Simulation summary

Formula; Symmetry; Functional; Result
Li2MgTl; Fm-3m; SCAN; unit cell volume (Z = 4) 287.5 Å³
K2Zn(CN)4; Fd-3m; HSEsol; unit-cell volume (88 atoms) 1933 Å³